First-principles data

strontium gallium tin nitride (Sr2GaSnN) (space group P21/m) by r2SCAN+rVV10 => ε″ (interband, 3 eV) 10, ε″ (interband, 5 eV) 6.9
LaBiSb2 (space group P4/mmm) by r2SCAN+rVV10 => ε″ (interband, 0.5 eV) 41, ε″ (interband, 0.75 eV) 32, ε″ (interband, 1 eV) 37, ε″ (interband, 1.25 eV) 43, ε″ (interband, 1.5 eV) 28, ε″ (interband, 2 eV) 22
calcium platinum aluminum oxide (Ca2PtAlO6) (space group P21/c) by DFT (r2SCAN) => ε″ (interband, 0.5 eV) 6.9, ε″ (interband, 0.75 eV) 1.3, ε″ (interband, 1 eV) 0.30, ε″ (interband, 1.25 eV) 0.97, ε″ (interband, 1.5 eV) 1.1, ε″ (interband, 2 eV) 0.57
strontium gallium arsenide (Sr4GaAs4) (space group P42/nmc) by r2SCAN+rVV10 => ε″ (interband, 3 eV) 6.9, ε″ (interband, 5 eV) 8.5
Ba2AgGa (space group P4/mmm) by DFT (r2SCAN) => ε″ (interband, 0.5 eV) 40, ε″ (interband, 0.75 eV) 58, ε″ (interband, 1 eV) 35, ε″ (interband, 1.25 eV) 17, ε″ (interband, 1.5 eV) 14, ε″ (interband, 2 eV) 7.3
C14 Al2Ca by DFT (r2SCAN) => ε″ (interband, 0.5 eV) 108, ε″ (interband, 0.75 eV) 57, ε″ (interband, 1 eV) 34, ε″ (interband, 1.25 eV) 27, ε″ (interband, 1.5 eV) 17, ε″ (interband, 2 eV) 16
intermetallic SrZn6Ga4 (space group P-6m2) by DFT (r2SCAN) => ε″ (interband, 3 eV) 14, ε″ (interband, 5 eV) 3.3
Pd2AuSn4 (space group C2/m) by DFT (r2SCAN) => ε″ (interband, 0.5 eV) 67, ε″ (interband, 0.75 eV) 47, ε″ (interband, 1 eV) 38, ε″ (interband, 1.25 eV) 35, ε″ (interband, 1.5 eV) 32, ε″ (interband, 2 eV) 24
strontium gold indium silicide (SrAu7In2Si2) (space group C2/m) by DFT (r2SCAN) => ε″ (interband, 3 eV) 10, ε″ (interband, 5 eV) 4.9
NiSi2P3 (space group Imm2) by DFT (r2SCAN) => ε″ (interband, 3 eV) 20, ε″ (interband, 5 eV) 9.0
barium palladium zinc antimonide (Ba2Pd3ZnSb4) (space group P-4m2) by r2SCAN+rVV10 => ε″ (interband, 3 eV) 10, ε″ (interband, 5 eV) 7.9
intermetallic La2Ag3GaAl4 (space group P-4m2) by DFT (r2SCAN) => ε″ (interband, 3 eV) 11, ε″ (interband, 5 eV) 7.4
InNb4C2Se (space group P-6m2) by DFT (r2SCAN) => ε″ (interband, 3 eV) 16, ε″ (interband, 5 eV) 12
Ta3W5 (space group P4/mmm) by DFT (r2SCAN) => ε″ (interband, 3 eV) 19, ε″ (interband, 5 eV) 19
yttrium platinum gallium silicide (Y2Pt3GaSi4) (space group P-4m2) by DFT (r2SCAN) => ε″ (interband, 0.5 eV) 48, ε″ (interband, 0.75 eV) 31, ε″ (interband, 1 eV) 20, ε″ (interband, 1.25 eV) 15, ε″ (interband, 1.5 eV) 14, ε″ (interband, 2 eV) 16
ZnHf4C2As (space group P-6m2) by DFT (r2SCAN) => ε″ (interband, 0.5 eV) 25, ε″ (interband, 0.75 eV) 30, ε″ (interband, 1 eV) 41, ε″ (interband, 1.25 eV) 21, ε″ (interband, 1.5 eV) 8.8, ε″ (interband, 2 eV) 8.9
intermetallic ZrAg4Zn5 (space group P4/mmm) by DFT (r2SCAN) => ε″ (interband, 0.5 eV) 94, ε″ (interband, 0.75 eV) 68, ε″ (interband, 1 eV) 47, ε″ (interband, 1.25 eV) 23, ε″ (interband, 1.5 eV) 12, ε″ (interband, 2 eV) 7.1
intermetallic Ca8Pt2Au3 (space group Cmmm) by DFT (r2SCAN) => ε″ (interband, 0.5 eV) 68, ε″ (interband, 0.75 eV) 52, ε″ (interband, 1 eV) 29, ε″ (interband, 1.25 eV) 29, ε″ (interband, 1.5 eV) 22, ε″ (interband, 2 eV) 9.0
barium rhodium phosphide (Ba3Rh7P2) (space group R-3m) by DFT (r2SCAN) => ε″ (interband, 0.5 eV) 72, ε″ (interband, 0.75 eV) 42, ε″ (interband, 1 eV) 31, ε″ (interband, 1.25 eV) 23, ε″ (interband, 1.5 eV) 19, ε″ (interband, 2 eV) 17
yttrium palladium silicide (YPdSi2) (space group Pnma) by DFT (r2SCAN) => ε″ (interband, 3 eV) 14, ε″ (interband, 5 eV) 8.5
Hf2TiPd (space group P4/mmm) by DFT (r2SCAN) => ε″ (interband, 0.5 eV) 77, ε″ (interband, 0.75 eV) 49, ε″ (interband, 1 eV) 33, ε″ (interband, 1.25 eV) 35, ε″ (interband, 1.5 eV) 31, ε″ (interband, 2 eV) 19
Sr2Mg6Ag3 (space group P-62m) by DFT (r2SCAN) => ε″ (interband, 3 eV) 3.0, ε″ (interband, 5 eV) 1.6
Cu3Au-type Zn3Mn by DFT (r2SCAN) => ε″ (interband, 0.5 eV) 28, ε″ (interband, 0.75 eV) 30, ε″ (interband, 1 eV) 26, ε″ (interband, 1.25 eV) 42, ε″ (interband, 1.5 eV) 41, ε″ (interband, 2 eV) 29
rhodium copper indium boride (Rh2CuInB) (space group P4/mmm) by DFT (r2SCAN) => ε″ (interband, 0.5 eV) 15, ε″ (interband, 0.75 eV) 14, ε″ (interband, 1 eV) 15, ε″ (interband, 1.25 eV) 17, ε″ (interband, 1.5 eV) 16, ε″ (interband, 2 eV) 13
pyrite IrO2 by DFT (r2SCAN) => ε″ (interband, 0.5 eV) 22, ε″ (interband, 0.75 eV) 22, ε″ (interband, 1 eV) 17, ε″ (interband, 1.25 eV) 15, ε″ (interband, 1.5 eV) 9.9, ε″ (interband, 2 eV) 4.8
La10Ge4N3 (space group I4/mmm) by DFT (r2SCAN) => ε″ (interband, 3 eV) 13, ε″ (interband, 5 eV) 7.8
Pt9Si2Sb (space group P4/mmm) by DFT (r2SCAN) => ε″ (interband, 3 eV) 24, ε″ (interband, 5 eV) 9.6
Pd4AgTe (space group P21/m) by DFT (r2SCAN) => ε″ (interband, 3 eV) 10, ε″ (interband, 5 eV) 5.0
intermetallic BaLa2Ni (space group R3m) by DFT (r2SCAN) => ε″ (interband, 3 eV) 8.9, ε″ (interband, 5 eV) 2.7
La4RuSe2S (space group P2/m) by r2SCAN+rVV10 => ε″ (interband, 3 eV) 8.9, ε″ (interband, 5 eV) 9.3
La4PTe2Se (space group P2/m) by r2SCAN+rVV10 => ε″ (interband, 3 eV) 4.6, ε″ (interband, 5 eV) 8.8
intermetallic Ni2Cu5Zn2 (space group Cm) by DFT (r2SCAN) => ε″ (interband, 0.5 eV) 37, ε″ (interband, 0.75 eV) 30, ε″ (interband, 1 eV) 30, ε″ (interband, 1.25 eV) 26, ε″ (interband, 1.5 eV) 22, ε″ (interband, 2 eV) 16